Computed values

ZrZnBa₂Se₅ (space group Cmc2₁, orthorhombic) by r²SCAN+rVV10 => avg. Bader charge (Ba) 1.44 e, avg. Bader charge (Zn) 0.78 e, avg. Bader charge (Zr) 2.07 e, avg. Bader charge (Se) -1.15 e
MnNiSm₂O₆ (space group P2₁/c, monoclinic) by r²SCAN+U => absolute value of eQV_zz/h at the manganese nucleus 6.79 MHz, highest ν_NQR(Mn) 1.93 MHz
rhombohedral BiI₃, lithium interstitial defect, in equilibrium with the host's decomposition products by r²SCAN+rVV10 with HSE06 band edges (remark: further charges may be stable) => energy of formation for net charge +1 with the electron chemical potential at the VBM -1.61 eV, energy of formation for net charge 0 with the electron chemical potential at the VBM 0.85 eV
FeMg₂TeO₆ (space group P1, triclinic) by r²SCAN+U shifted to the HSE06 gap => refractive index in the long-wavelength limit 1.91, electronic part of the relative permittivity (ε_el) 3.65, real part of the complex refractive index at 589 nm 1.97, birefringence in the long-wavelength limit 0.027, birefringence Δn at 589 nm 0.065, threshold energy for direct absorption of 1 per micrometer 2.96 eV
Hf2MoCo (space group P4/mmm) by r2SCAN => average QTAIM atomic volume of Hf 14.5 Å³, average QTAIM atomic volume of Mo 21.0 Å³, average QTAIM atomic volume of Co 18.1 Å³
GaAlTeS (space group P3m1) by r2SCAN => ordinary refractive index 2.750, n_c 2.311
SrSeO₃ (space group P2₁/c, monoclinic), lanthanum-for-strontium substitution, in the growth regime where the defect forms most readily by r²SCAN+rVV10 with HSE06 band edges => energy of formation for net charge +1 with the electron chemical potential at the VBM -1.89 eV, energy of formation for net charge 0 with the electron chemical potential at the VBM 2.30 eV, energy of formation for net charge -1 with the electron chemical potential at the VBM 5.40 eV, energy of formation for net charge -2 with the electron chemical potential at the VBM 9.82 eV, energy of formation for net charge -3 with the electron chemical potential at the VBM 13.57 eV
Zr2Fe2GeSi (space group Pmn21) by r2SCAN => calculated bandgap 0.00 eV
Fm3̄m BaF₂(111)/R3̄m SrCN₂(011̄2) stack by r²SCAN+rVV10 => work of separation per unit area 0.68 J m-2, shortest distance across the interface 2.42 Å, dipole potential step across the interface -0.25 eV
Mn2Co4SnPb (space group P4/mmm) by PBEsol+DMFT => calculated bandgap 0.00 eV
BaSe₃ (space group P4̄2₁m, tetragonal), antimony-for-selenium substitution, 2c site (0, 0.5, 0.17), most favorable growth conditions for this defect by r²SCAN+rVV10 with HSE06 band edges => defect formation enthalpy with the Fermi energy at midgap 1.15 eV
(001) K₄P₂S₆·4H₂O surface (space group P2₁/c, monoclinic), outermost layer O (out of SO), subsurface S (out of SO) and 2 H, from the bulk band edges by r2SCAN => VBM depth below vacuum 5.12 eV
Ga₂Te₂IBr (space group Cm, monoclinic) by HSE06 => calculated direct gap E_g^dir 1.90 eV, calculated E_gap with SO coupling 1.39 eV, calculated E_g^dir (with SOC) 1.73 eV
Hg3Zn4Se7 (space group P63) by r2SCAN => formation enthalpy -0.58 eV atom⁻¹
AgPtIn₂ (space group P4/mmm, tetragonal) by r2SCAN => bulk modulus B_0 104 GPa
Cu₂NiMg₄ (space group R3̄m, rhombohedral) by r2SCAN => real part of the dielectric function at 633 nm -12, imaginary dielectric function ε_2(633 nm) 17
MoW₃Se₄S₄ (space group P3m1, trigonal) by r²SCAN + spin-orbit coupling => spin-orbit-induced spin splitting in the valence band 5 meV, SOC-induced conduction-band spin splitting 3 meV
Zr₃La₂Ge₄ (space group P2₁/c, monoclinic) by r2SCAN => site-projected magnetic moment of La 0.05 Bohr magnetons
CaB₄O₇ (space group Pmn2₁, orthorhombic), calcium self-interstitial by r²SCAN with HSE06 band edges (remark: further charges may be stable) => E(2+/+) - E_VBM 5.96 eV, E_CBM - E(2+/+) 2.63 eV, E(+/0) - E_VBM 7.23 eV, E_CBM - E(+/0) 1.36 eV
BaCuN (space group C2/c) by r2SCAN => C_abs/V of a small sphere in water (400–700 nm) 12 μm²/μm³, C_abs/V of a small sphere in water (700–1350 nm) 3.4 μm²/μm³
V0.75Mo2.25B2 (space group P4/mbm), random alloy by r2SCAN => formation enthalpy -0.52 eV atom⁻¹
Zr₃Sc₅N₈ (space group R3̄m, rhombohedral), phosphorus-for-nitrogen substitution (next to 3 Sc and 3 Zr), sublattice concentration 1/16 by r2SCAN => lattice parameter along the a axis 6.494 Å, c lattice constant 15.89 Å, ⟨d⟩ from the doped site to its 6 NNs 2.414 Å, atomic volume change ΔΩ/Ω_0 3.573 %
(112̄0) LuCsTe₂ surface (space group R3̄m, rhombohedral), film 6.6 angstroms in thickness by HSE06 => VBM depth below vacuum 4.24 eV
TiTeSe₂ (space group Pm, monoclinic), uniaxially strained by +1.2% along [100] by rev-vdW-DF2 (remark: doubtful: the average over energy may be far from the value at the Fermi level itself, and can even change the other way) => average DOS within approximately ±0.2 eV of the Fermi level 0.230 states/eV per atom